DFT results

non-crystalline Se<sub>0.44</sub>Si<sub>0.26</sub>As<sub>0.22</sub>Ge<sub>0.08</sub> by r2SCAN (remark: a learned potential made the glass) → zero-frequency dielectric constant 8.003
non-crystalline Ti<sub>0.77</sub>Nb<sub>0.16</sub>Ta<sub>0.07</sub>O<sub>2.12</sub> by r2SCAN (remark: a learned potential made the glass) → zero-frequency dielectric constant 29.347
non-crystalline Al<sub>0.85</sub>Mg<sub>0.09</sub>Hf<sub>0.06</sub>O<sub>1.48</sub> by r2SCAN (remark: a learned potential made the glass) → zero-frequency dielectric constant 9.939
non-crystalline Si<sub>0.62</sub>Al<sub>0.38</sub>O<sub>1.81</sub> by r2SCAN (remark: a learned potential made the glass) → zero-frequency dielectric constant 4.983
amorphous Ba39Al31Hf30 oxide by r2SCAN (remark: a learned potential made the glass) → zero-frequency dielectric constant 12.5
amorphous Ta16Ti12Te72 oxide by r2SCAN (remark: a learned potential made the glass) → zero-frequency dielectric constant 26.890
non-crystalline Se<sub>0.58</sub>Sb<sub>0.23</sub>As<sub>0.19</sub> by r2SCAN (remark: a learned potential made the glass) → zero-frequency dielectric constant 18.689
non-crystalline SnZnO<sub>x</sub> (Sn:Zn = 63:37) by r2SCAN (remark: a learned potential made the glass) → zero-frequency dielectric constant 14.516
non-crystalline Al<sub>0.68</sub>Hf<sub>0.19</sub>Si<sub>0.13</sub>O<sub>1.66</sub> by r2SCAN (remark: a learned potential made the glass) → zero-frequency dielectric constant 9.362
amorphous Ge43Se36Te21 by r2SCAN (remark: a learned potential made the glass) → zero-frequency dielectric constant 19.720
non-crystalline Te<sub>0.51</sub>Si<sub>0.37</sub>In<sub>0.12</sub> by r2SCAN (remark: a learned potential made the glass) → zero-frequency dielectric constant 15.074
amorphous Si50B45P5 oxide by r2SCAN (remark: a learned potential made the glass) → zero-frequency dielectric constant 3.60
non-crystalline Hf<sub>0.55</sub>Nb<sub>0.25</sub>Mg<sub>0.12</sub>Al<sub>0.08</sub>O<sub>1.96</sub> by r2SCAN (remark: a learned potential made the glass) → zero-frequency dielectric constant 18.922
non-crystalline Se<sub>0.49</sub>Sb<sub>0.32</sub>Ge<sub>0.19</sub> by r2SCAN (remark: a learned potential made the glass) → zero-frequency dielectric constant 23.274